Calculated properties

zirconium indium nitride ZrIn3N4 in Pm-3m, no. 221 / DFT-PBEsol / linear CTE α_avg (300 K) 11.89 ppm/K / overall Grueneisen parameter (T = 300 K) 2.291 / isobaric heat capacity at 300 K 178.40 J/(mol K) / entropy at 298.15 K 202.64 J/(mol K)
MgCdO2 in P4/mmm / DFT-PBEsol / linear CTE α_avg (300 K) 17.00 ppm/K / isobaric heat capacity at 300 K 88.88 J/(mol K) / entropy at 298.15 K 98.68 J/(mol K)
La4AsP3 in Pm-3m, no. 221 / DFT-PBEsol / linear CTE α_avg (300 K) 9.244 ppm/K / overall Grueneisen parameter (T = 300 K) 1.462 / isobaric heat capacity at 300 K 191.68 J/(mol K) / entropy at 298.15 K 276.64 J/(mol K)
copper aluminum indium oxide Cu3AlIn2O6 in C2/m, no. 12 / PET-OMAD-S (machine-learned potential) / linear CTE α_avg (300 K) 6.783 ppm/K / overall Grueneisen parameter (T = 300 K) 1.083 / isobaric heat capacity at 300 K 235.2 J/(mol K) / entropy at 298.15 K 256.0 J/(mol K)